DFT results

Compound  Symmetry  System  Theory  Remark  Result
Ag2GaAlS4  I-4  point defect F_S, Δμ at the growth limit of lowest defect ΔH_f  r2SCAN with HSE06 band edges  further charges may be stable  formation energy with Fermi level at valence band top (charge +1) 0.38 eV; formation energy with Fermi level at valence band top (charge -1) 3.88 eV
La4Ge2Bi  I-42d  (310) face  r2SCAN  -  surface energy 0.87 J/m²
Cu2HgGeTeS3  Cm  -  r2SCAN shifted to the HSE06 gap  -  theoretical onset above band gap 0.03 eV; onset of direct absorption at 10 per μm 1.82 eV; direct absorption at 589 nm 13 per μm; efficiency of an ideal solar cell 0.5 μm thick by direct absorption 26.7 %
Pd7ZnAs2  I4/mmm  -  r2SCAN  -  reflectance (450 nm) 54 %; reflectance (550 nm) 53 %; reflectance (633 nm) 60 %; reflectance (650 nm) 61 %
Pd6CuZn  P4/mmm  -  r2SCAN  -  quadrupole coupling size (Zn) 0.666 MHz; highest NQR line (Zn) 0.200 MHz
Ni6PtCu5  Immm  -  r2SCAN  -  magnetisation 0.27 T; spin polarisation at Fermi level -60 %
VCo3Al2  P4/mmm  +2.4% uniaxial strain along [001], other dimensions held  PBEsol  without LO-TO splitting  highest zone-center phonon 352 cm⁻¹
Dy3CuGeS7  P63  -  r2SCAN  -  highest polar longitudinal frequency 438 cm-1
LaRh6GeSb3  P-6m2  -  r2SCAN  -  states at the Fermi level 0.55 per eV per atom
Y3Au2In  P4/mmm  (103) face, top layer Y, then YAu2In  r2SCAN  -  surface energy 1.01 J/m²
SmRhSi3  I4mm  -  r2SCAN  -  bulk modulus 129 GPa
SrCuSb2O5  P-1  -  r2SCAN  -  formation energy -1.74 eV per atom
Zr4FeRh3  P4/mmm  -  r2SCAN  -  plasma frequency 4.31 eV; rms Fermi velocity 4.33 ×10⁵ m/s; resistivity times mean free path 12.3 ×10⁻¹⁶ Ω m²; lowest plasma frequency 1.78 eV; highest plasma frequency 5.13 eV; resistivity times mean free path along best axis 8.79 ×10⁻¹⁶ Ω m²
MoCrP2  P63/mmc  -  r2SCAN  -  shear modulus 105 GPa; Young's modulus 252 GPa; Poisson ratio 0.19; density 6.07 g/cm³; hydrostatic bulk modulus 134 GPa; universal anisotropy index 0.65
CrGa15Bi8P8  C2  -  r2SCAN+rVV10  -  shear modulus 34 GPa; Young's modulus 86 GPa
Ba2ZnGa3  Cm  -  r2SCAN  -  elastic constant (C11) 64.9 GPa; elastic constant (C12) 26.5 GPa; elastic constant (C13) 14.1 GPa; elastic constant (C22) 66.7 GPa; elastic constant (C23) 22.4 GPa; elastic constant (C33) 72.0 GPa
TlBaVS4  P21/m  -  r2SCAN+rVV10  -  nearest neighbours (V–S) 2.13 Å; nearest neighbours (Ba–S) 3.12 Å; nearest neighbours (Tl–S) 3.22 Å
LiRhP  P4/nmm  -  r2SCAN  -  formation energy -0.80 eV per atom
GaAlS3  Cmc21  -  r2SCAN+rVV10 and r2SCAN  -  elastic constant (C11) 145 GPa; elastic constant (C12) 19.3 GPa; elastic constant (C13) 37.9 GPa; elastic constant (C22) 44.0 GPa; elastic constant (C23) 8.2 GPa; elastic constant (C33) 184 GPa
C12H12CoS  C2  -  r2SCAN+rVV10  -  bulk modulus 12 GPa
Be(0001) on TiSi2(001) (C49 structure)  -  -  r2SCAN+rVV10  this method failed its lab check  work of separation 2.52 J/m²; work of adhesion (at most twice the metal's surface energy) 2.52 J/m²; contact angle 75 degrees
PdAl3  Pnma  -  MEAM (force field)  doubtful: it relaxed to a cell whose proportions differ from the given one's by over 8%  volume 15.3 Å³ per atom
TiCuAu2  Pmmn  -  r2SCAN  -  reflectance (450 nm) 47 %; reflectance (550 nm) 46 %; reflectance (633 nm) 49 %; reflectance (650 nm) 51 %
CuTaAl6  P4/mmm  -  MS-PBEl  -  density of states within about 0.2 eV of the Fermi level 0.531 states/eV per atom
CuHg2AlSe4  I-4  -  PET-MAD-S 1.6 (machine-learned potential)  -  lowest optical phonon at the zone centre (negative if imaginary) 26.04 cm⁻¹; mean lattice thermal conductivity at 300 K 0.682 W/(m K); lattice thermal conductivity across the c axis at 300 K 0.698 W/(m K); lattice thermal conductivity along the c axis at 300 K 0.651 W/(m K); mean lattice thermal conductivity at 300 K with a single isotope of each element 0.683 W/(m K)
Cs2As2O5  P1  -  r2SCAN shifted to the HSE06 gap  -  refractive index at 589 nm (at 24° from c) 1.73; refractive index at 589 nm (at 59° from b) 1.74; refractive index at 589 nm (at 11° from a) 1.82
Na2Sb(SO4)F3  Cmce  -  r2SCAN  -  distance to the next valence band 0.00 eV
LiLa2CuO2Se2  P4/nmm  -  r2SCAN  -  formation energy -2.46 eV per atom
CuTaO3  Pnma  -  r2SCAN  has imaginary modes  most imaginary phonon frequency -29 cm-1; highest phonon frequency 855 cm-1
C8H9N5O2S  P-1  -  r2SCAN+rVV10  -  energy above hull 288 meV/atom; cohesive energy 4.72 eV/atom; density 1.60 g/cm³
Fe6CoRh  P4/mmm  -  r2SCAN+SOC  -  orbital moments (spins along c, Co) 0.069 μB; orbital moments (spins along a, Co) 0.069 μB
Rb2SeCl4IBr  I4mm  sheared by +0.75% between the [100] and [001] axes  HSE06  -  theoretical band gap 2.38 eV